DFT results

compound	symmetry	functional	unit cell volume [Å³]	number of formula units Z
MgCdZn2S4	Cm	r2SCAN meta-GGA	346.9	2